Calculated properties

ordered Mg0.25Zn0.75S (Pm) by r2SCAN+D3(BJ)-ATM → cell volume 160.9 Å³, number of atoms in the cell 8
Ca2ZnCu11Ge4 (I4/mmm) by PET-OMat-S (machine-learned potential) → cell volume 549.4 Å³, number of atoms in the cell 36
Ta2LaO5N (P4/mmm) by r²SCAN → cell volume (Z = 1) 125.5 Å³
ZrRhGa (P-62m) by SevenNet-l3i5 (machine-learned potential) → cell volume 154.6 Å³, number of atoms in the cell 9